First-principles data

Within DFT (r2SCAN), Fe2NiB (Pnma) is found to have an average Bader volume per Fe atom of 10.0 Å³, an average Bader volume per Ni atom of 10.9 Å³ and an average Bader volume per B atom of 8.1 Å³. Within r²SCAN+U, beta-NaTiP₂O₇ is found to have an average Bader volume per Na atom of 9.2 Å³, an average Bader volume per Ti atom of 8.1 Å³, an average Bader volume per P atom of 2.8 Å³ and an average Bader volume per O atom of 15.8 Å³. Within r²SCAN+U, Sr₃Cr₂O₆ (I4/mmm) is found to have an average Bader volume per Sr atom of 16.1 Å³, an average Bader volume per Cr atom of 8.9 Å³ and an average Bader volume per O atom of 14.0 Å³. Sc₄MgC₂Sb (P6̄m2) was studied in DFT (r2SCAN), where its average Bader volume per Sc atom equals 11.9 Å³, its average Bader volume per Mg atom equals 33.8 Å³, its average Bader volume per C atom equals 18.6 Å³ and its average Bader volume per Sb atom equals 31.5 Å³. Rb2IrBrCl5 (I4mm) was studied in r²SCAN+rVV10, where its average Bader volume per Rb atom equals 26.2 Å³, its average Bader volume per Ir atom equals 14.3 Å³, its average Bader volume per Br atom equals 31.6 Å³ and its average Bader volume per Cl atom equals 28.3 Å³. Bi4B6O15 (C2/c) was studied in DFT (r2SCAN), where its average Bader volume per Bi atom equals 17.0 Å³, its average Bader volume per B atom equals 1.2 Å³ and its average Bader volume per O atom equals 12.2 Å³. Within DFT (r2SCAN), ScMgPt2 (Cmmm) is found to have an average Bader volume per Sc atom of 9.8 Å³, an average Bader volume per Mg atom of 5.3 Å³ and an average Bader volume per Pt atom of 25.7 Å³. Within DFT (r2SCAN), YCuMgSe₃ (P2₁/m) is found to have an average Bader volume per Y atom of 15.4 Å³, an average Bader volume per Cu atom of 12.9 Å³, an average Bader volume per Mg atom of 6.0 Å³ and an average Bader volume per Se atom of 31.5 Å³. YCrTeO6 (P-31c) was studied in r²SCAN+U, where its average Bader volume per Y atom equals 12.8 Å³, its average Bader volume per Cr atom equals 7.7 Å³, its average Bader volume per Te atom equals 8.4 Å³ and its average Bader volume per O atom equals 13.6 Å³. Within DFT (r2SCAN), Pd₇SnAs₂ (I4/mmm) is found to have an average Bader volume per Pd atom of 17.0 Å³, an average Bader volume per Sn atom of 16.1 Å³ and an average Bader volume per As atom of 14.8 Å³. Pa₈HfS₁₇ (C2/m) was studied in DFT (r2SCAN), where its average Bader volume per Pa atom equals 19.5 Å³, its average Bader volume per Hf atom equals 12.0 Å³ and its average Bader volume per S atom equals 25.0 Å³. Mg₄Cu₂In₃ (C2/m) was studied in DFT (r2SCAN), where its average Bader volume per Mg atom equals 7.7 Å³, its average Bader volume per Cu atom equals 25.0 Å³ and its average Bader volume per In atom equals 33.2 Å³. IrPSe (Pca2₁) was studied in DFT (r2SCAN), where its average Bader volume per Ir atom equals 17.1 Å³, its average Bader volume per P atom equals 14.1 Å³ and its average Bader volume per Se atom equals 18.4 Å³. Within DFT (r2SCAN), Ra₂Ca(BO₃)₂ (C2/m) is found to have an average Bader volume per Ra atom of 26.2 Å³, an average Bader volume per Ca atom of 11.4 Å³, an average Bader volume per B atom of 1.6 Å³ and an average Bader volume per O atom of 15.4 Å³. GaAsO₄·H₂O (C2/c) was studied in DFT (r2SCAN), where its average Bader volume per Ga atom equals 7.1 Å³, its average Bader volume per H atom equals 1.4 Å³, its average Bader volume per As atom equals 7.4 Å³ and its average Bader volume per O atom equals 14.6 Å³. Within DFT (r2SCAN), In₃AsS₂ (Immm) is found to have an average Bader volume per In atom of 19.3 Å³, an average Bader volume per As atom of 26.2 Å³ and an average Bader volume per S atom of 25.4 Å³. CrN (P63/mmc) was studied in DFT (r2SCAN), where its average Bader volume per Cr atom equals 7.6 Å³ and its average Bader volume per N atom equals 10.1 Å³. Within DFT (r2SCAN), PbLuCuSe3 (Cmcm) is found to have an average Bader volume per Pb atom of 24.6 Å³, an average Bader volume per Lu atom of 14.3 Å³, an average Bader volume per Cu atom of 13.9 Å³ and an average Bader volume per Se atom of 29.5 Å³. Within DFT (r2SCAN), Sr₆Ag₂O (P2₁/c) is found to have an average Bader volume per Sr atom of 27.8 Å³, an average Bader volume per Ag atom of 62.1 Å³ and an average Bader volume per O atom of 19.3 Å³. Within DFT (r2SCAN), Y₅Ni₂Bi (I4/mcm) is found to have an average Bader volume per Y atom of 19.8 Å³, an average Bader volume per Ni atom of 28.8 Å³ and an average Bader volume per Bi atom of 43.9 Å³. Within r²SCAN+rVV10, C15H12ClNO2 (C2) is found to have an average Bader volume per C atom of 9.7 Å³, an average Bader volume per H atom of 6.3 Å³, an average Bader volume per O atom of 15.6 Å³, an average Bader volume per N atom of 14.3 Å³ and an average Bader volume per Cl atom of 31.5 Å³. LaYO₂Br₂ (P4mm) was studied in r²SCAN+rVV10, where its average Bader volume per La atom equals 18.9 Å³, its average Bader volume per Y atom equals 14.1 Å³, its average Bader volume per O atom equals 12.7 Å³ and its average Bader volume per Br atom equals 33.0 Å³. Sc₄Pd₂InGa (R3̄m) was studied in DFT (r2SCAN), where its average Bader volume per Sc atom equals 11.7 Å³, its average Bader volume per Pd atom equals 27.1 Å³, its average Bader volume per In atom equals 26.7 Å³ and its average Bader volume per Ga atom equals 26.5 Å³. CaLa₂Pd₄Ga₃ (P4̄m2) was studied in DFT (r2SCAN), where its average Bader volume per Ca atom equals 13.2 Å³, its average Bader volume per La atom equals 23.2 Å³, its average Bader volume per Pd atom equals 23.8 Å³ and its average Bader volume per Ga atom equals 18.6 Å³.